DFT results

With RPBE, we obtain for CdZnTe2 [P-4m2] a volume of the conventional unit cell of 139.3 Å³, a number of formula units Z of 1 and a volume per atom of 34.82 Å³.
With r²SCAN, we obtain for Na3CrH6 [R-3] a volume of the conventional unit cell (hexagonal axes) of 336.0 Å³ and a number of atoms in the cell of 30.
Calculations on Sc2CoCuSn2 [P3m1] with r²SCAN yield a volume of the conventional unit cell of 113.2 Å³ and a number of formula units Z of 1.
Calculations on Zr4InBi [Cmmm] with PBEsol yield a volume of the conventional unit cell (Z = 2) of 267.8 Å³.
Calculations on MgV2Rh3 [P4/mmm] with r²SCAN yield a volume of the conventional unit cell (Z = 1) of 83.86 Å³ and a volume per atom of 13.98 Å³.
Calculations on BaAg2 [P6/mmm] with r²SCAN+rVV10 yield a volume of the conventional unit cell of 86.91 Å³, a number of atoms in the cell of 3 and a volume per atom of 28.97 Å³.
Calculations on CaMg6ZrB4 [P3m1] with r²SCAN yield a volume of the conventional unit cell of 202.9 Å³ and a number of atoms in the cell of 12.
Calculations on Zr2MnIr2CoAl2 [P-4m2] with PBEsol (remark: doubtful) yield a volume of the conventional unit cell (Z = 1) of 117.4 Å³.
Calculations on titanium carbosilicide [P63/mmc] with revPBE yield a volume of the conventional unit cell of 147.0 Å³ and a number of formula units Z of 2.
Calculations on Hf2MoPt [P4/mmm] with PBEsol yield a volume of the conventional unit cell (Z = 1) of 70.52 Å³ and a volume per atom of 17.63 Å³.
With r²SCAN+rVV10, we obtain for rhodium(III) oxide hydroxide [Fdd2] a volume of the conventional unit cell of 521.0 Å³ and a number of atoms in the cell of 64.
Calculations on Ag4NiAu [P4/mmm] with PBEsol yield a volume of the conventional unit cell of 93.61 Å³ and a number of atoms in the cell of 6.
With PBEsol, we obtain for CaAg2Ga [Pnma] a volume of the conventional unit cell of 321.6 Å³ and a number of formula units Z of 4.
Calculations on Ac2NiMnO6 [P4/mmm] with r²SCAN+U yield a volume of the conventional unit cell (10 atoms) of 121.5 Å³.
Calculations on Cu2MoO3 [P21/m] with r²SCAN yield a volume of the conventional unit cell of 932.4 Å³, a number of formula units Z of 12 and a volume per atom of 12.95 Å³.
With r²SCAN, we obtain for MnFe4Pt15 [P4/mmm] a volume of the conventional unit cell of 294.2 Å³ and a number of formula units Z of 1.
Calculations on Sc8Sn3GeN2 [Amm2] with PET-MAD-S 1.6 (machine-learned potential) yield a volume of the conventional unit cell of 556.2 Å³ and a number of formula units Z of 2.
With MACE-MPA-0 (machine-learned potential), we obtain for Sc4C3N [Pm-3m] a volume of the conventional unit cell (8 atoms) of 100.7 Å³.
With HSE06, we obtain for A15 V3Sn [Pm-3n] a volume of the conventional unit cell of 118.4 Å³, a number of atoms in the cell of 8 and a volume per atom of 14.80 Å³.
Calculations on ordered Si0.25Ge0.75S [C2] with rev-vdW-DF2 yield a volume of the conventional unit cell of 412.8 Å³ and a number of atoms in the cell of 16.
With PBEsol, we obtain for Cs4CuNi3As4 [P1] a volume of the conventional unit cell (Z = 1) of 350.8 Å³.
Calculations on PbSb3 [R-3m] with MS2 yield a volume of the conventional unit cell (hexagonal axes) of 721.3 Å³ and a number of atoms in the cell of 24.
Calculations on Rb2Ba2BiSb [P-4m2] with PBEsol yield a volume of the conventional unit cell (12 atoms) of 580.9 Å³ and a volume per atom of 48.41 Å³.
With WC, we obtain for NaBaLaCl6 [P3] a volume of the conventional unit cell (Z = 1) of 226.9 Å³ and a volume per atom of 25.21 Å³.
Calculations on MgAl2SiAs4 [Cmc21] with r²SCAN yield a volume of the conventional unit cell of 741.8 Å³ and a number of atoms in the cell of 32.
With HSE06, we obtain for YRu [R-3m] a volume of the conventional unit cell (hexagonal axes) of 121.0 Å³, a number of formula units Z of 3 and a volume per atom of 20.16 Å³.
Calculations on C15 HfFe2 [Fd-3m] with r²SCAN yield a volume of the conventional unit cell (24 atoms) of 347.5 Å³.
With PBE, we obtain for Li4Mg3Bi [Im-3m] a volume of the conventional unit cell of 327.7 Å³ and a number of atoms in the cell of 16.
With r²SCAN+rVV10, we obtain for 1T-tantalum(IV) telluride [P-3m1] a volume of the conventional unit cell of 81.99 Å³, a number of formula units Z of 1 and a volume per atom of 27.33 Å³.
Calculations on NiGeF6 [R-3] with PBEsol yield a volume of the conventional unit cell (hexagonal axes) of 278.0 Å³ and a number of formula units Z of 3.
With r²SCAN+rVV10, we obtain for monoclinic dicopper tin trisulfide a volume of the conventional unit cell of 473.3 Å³ and a number of atoms in the cell of 24.
With r²SCAN+rVV10, we obtain for NaAs [P212121] a volume of the conventional unit cell (16 atoms) of 378.4 Å³.